Simulation summary

Crystal  Space group  Functional  Result
tetragonal ZnCsAs  P4/nmm, no. 129  DFT-PBEsol  conventional cell volume 165.7 Å³; number of formula units Z 2
ilmenite-type MgGeO3  R-3  optPBE-vdW  conventional cell volume (hexagonal axes, 30 atoms) 302.2 Å³
K5BaNb6O18  Immm  DFT-r2SCAN  conventional cell volume 776.4 Å³; number of atoms in the cell 60
monoclinic NaP₂SbSe₆  C2, no. 5  MACE-MPA-0+D3(BJ) (machine-learned potential)  conventional cell volume 514.3 Å³; number of formula units Z 2; volume per atom 25.72 Å³
orthorhombic InSbS₄  Cmmm, no. 65  DFT-r2SCAN  conventional cell volume 285.0 Å³; number of atoms in the cell 12
hexagonal Hg₅La  P-62m, no. 189  DFT-r2SCAN  conventional cell volume 152.2 Å³; number of formula units Z 1
cubic GaIrFeHf  F-43m, no. 216  revTPSS  conventional cell volume (16 atoms) 228.5 Å³
rhombohedral LiAsSe₂  R-3m, no. 166  PET-OMat-S (machine-learned potential)  conventional cell volume (hexagonal axes) 250.1 Å³; number of formula units Z 3
trigonal CoBaIO₆  P312, no. 149  DFT-r2SCAN  conventional cell volume (Z = 1) 129.1 Å³; volume per atom 14.34 Å³
tetragonal Rh₄MnTi₅  P4/mmm, no. 123  DFT-r2SCAN  conventional cell volume (Z = 1) 143.9 Å³
rhombohedral In₂NP  R3m, no. 160  PET-OMat-S (machine-learned potential)  conventional cell volume (hexagonal axes, Z = 3) 252.4 Å³
monoclinic PbHf₂Si₃N₈  C2, no. 5  DFT-PBEsol  conventional cell volume 331.3 Å³; number of formula units Z 2
rhombohedral SnZn₃Ca₄  R-3m, no. 166  DFT-r2SCAN  conventional cell volume (hexagonal axes) 610.1 Å³; number of atoms in the cell 24
tetragonal YLaSi  I4/mmm, no. 139  PET-MAD-S 1.6 (machine-learned potential)  conventional cell volume (Z = 4) 334.0 Å³
La3B4  Immm  DFT-PBEsol  conventional cell volume (Z = 2) 262.8 Å³
orthorhombic LiHS  Pmc2₁, no. 26  PET-OMAD-S+D3(BJ) (machine-learned potential)  conventional cell volume 170.2 Å³; number of formula units Z 4; volume per atom 14.18 Å³
monoclinic CdCu₂SiTe₃S  Cm, no. 8  DFT-HSE06  conventional cell volume 413.3 Å³; number of formula units Z 2
monoclinic Hf₇Ge₁₆OsO₄₈  P2, no. 3  DFT-r2SCAN  conventional cell volume 1002 Å³; number of atoms in the cell 72; volume per atom 13.91 Å³
LuZrPt3Au  Cm  SevenNet-l3i5 (machine-learned potential)  conventional cell volume (12 atoms) 222.6 Å³
AuScF4  R-3m  SevenNet-0 (machine-learned potential)  conventional cell volume (hexagonal axes) 252.0 Å³; number of atoms in the cell 18
rhombohedral CeTl₃Sb₃Se₈  R-3m, no. 166  r2SCAN+rVV10  conventional cell volume (hexagonal axes) 1346 Å³; number of formula units Z 3; volume per atom 29.92 Å³
rhombohedral Al₄Ga₃InAs₈  R3m, no. 160  GFN1-xTB (tight binding)  conventional cell volume (hexagonal axes) 1099 Å³; number of formula units Z 3
cubic perovskite BaNbO3  Pm-3m  WC  conventional cell volume (Z = 1) 68.19 Å³
AgInSnS4  P4122  DFT-r2SCAN  conventional cell volume 633.9 Å³; number of formula units Z 4